Simulation summary

| Formula | Space group | Theory | Sommerfeld parameter γ [mJ/(mol K²)] |
|---|---|---|---|
| monoclinic Ag3PdAu2Sn8 | Pm, No. 6 | PBEsol+DMFT | 12.64 |
| Sc4RhAu2Ga | R-3m | PBEsol+DMFT | 12.104 |
| tetragonal Fe4CoMn4 | I4/mmm, No. 139 | PBEsol+DMFT | 67.770 |
| trigonal Sr2Ni3 | P-3m1, No. 164 | PBEsol+DMFT | 15.325 |